compound & space group & theory & average distance d_avg from Lu to the 6 nearest atoms [Å] \\
\hline
La3LuNi4Sn2 & Amm2, no. 38 & r²SCAN & 2.826 \\